Simulation summary

According to r²SCAN+rVV10, Ir2S3Te (Pnma) has a volume of the unit cell of 454.1 Å³ and a number of formula units Z of 4.

At the PET-OMat-S (machine-learned potential) level, Ba2Sb2Zn (Cmc21) shows a cell volume V (Z = 4) of 748.7 Å³.

At the MACE-MPA-0 (machine-learned potential) level, SnGe2SiO8 (Imm2) shows a unit-cell volume of 239.7 Å³ and a number of formula units Z of 2.

According to EAM (force field), TiPt3Au2 (Cmmm) has a unit-cell volume of 193.5 Å³ and a number of formula units Z of 2.

According to r²SCAN, Al2GaP2As (I4mm) has a unit cell volume (12 atoms) of 203.9 Å³.

At the GGA-PBEsol level, BiNaS2 (Fdd2) shows a volume of the conventional unit cell of 738.1 Å³ and a number of formula units Z of 8.

According to PET-MAD-S 1.6+D3(BJ) (machine-learned potential), Al4GaAs5 (Cm) has a unit cell volume of 451.1 Å³, a number of atoms in the cell of 20 and a volume per atom of 22.55 Å³.

At the rigid-ion Morse (force field) level, Ge3O8Si (P2) shows a unit cell volume of 109.5 Å³ and a number of atoms in the cell of 12.